Computed values

[r2SCAN] Ag5MgSbO6 (P-31c), at 600 K: frequency ω at which the normalized cumulative κL reaches 50% = 67 cm^-1, frequency ω at which the normalized cumulative κL reaches 90% = 381 cm^-1
[r2SCAN] Al1 As1 Ca1 O1 (No. 186), T = 300 K: frequency ω at which the normalized cumulative κL reaches 50% = 80 cm^-1, frequency ω at which the normalized cumulative κL reaches 90% = 162 cm^-1
[r2SCAN] Ag2 Fe1 S4 Sn1 (No. 121), T = 300 K: frequency ω at which the normalized cumulative κL reaches 50% = 31 cm^-1, frequency ω at which the normalized cumulative κL reaches 90% = 100 cm^-1
[r2SCAN] Cs4 Ir1 O4 (No. 12), T = 300 K: frequency ω at which the normalized cumulative κL reaches 50% = 32 cm^-1, frequency ω at which the normalized cumulative κL reaches 90% = 241 cm^-1